Crystal	Symmetry	Method	Slope of ln(magnetic moment) vs. ln(volume)	Incompressibility K [GPa]
Sr3CaIr2O9	P21/c	r2SCAN	0.04	146